PBEsol run on orthorhombic SrAu in Pnma, wavelength: 633, thickness: 10 finished: CIELAB yellow-blue coordinate b* = 8, chroma in the L*a*b* color space = 11, integrated solar absorptance A_sol of an optically flat surface = 42 %, daylight transmittance at a film thickness of 10 nm = 48 %, width of the photon-energy interval showing hyperbolic behaviour = 0.00 eV, variation of reflectance R with polarisation at 633 nm = 14 points
PBEsol run on KCd2 in Fd-3m, wavelength: 800, thickness: 10 finished: CIELAB yellow-blue coordinate b* = 0.00, chroma in the L*a*b* color space = 1, integrated solar absorptance A_sol of an optically flat surface = 24 %, daylight transmittance at a film thickness of 10 nm = 36 %, width of the photon-energy interval showing hyperbolic behaviour = 0.00 eV, variation of reflectance R with polarisation at 800 nm = 0 points
r2SCAN run on CaAlSi3 in P3m1, wavelength: 200, thickness: 10 finished: CIELAB yellow-blue coordinate b* = -2, chroma in the L*a*b* color space = 3, integrated solar absorptance A_sol of an optically flat surface = 48 %, daylight transmittance at a film thickness of 10 nm = 28 %, width of the photon-energy interval showing hyperbolic behaviour = 0.36 eV, variation of reflectance R with polarisation at 200 nm = 1 points
PBEsol run on monoclinic Na3Cu4S4 in P2/m, wavelength: 633, thickness: 10 finished: CIELAB yellow-blue coordinate b* = -5, chroma in the L*a*b* color space = 5, integrated solar absorptance A_sol of an optically flat surface = 72 %, light transmittance τv for a 10-nm-thick layer = 74 %, width of the photon-energy interval showing hyperbolic behaviour = 1.19 eV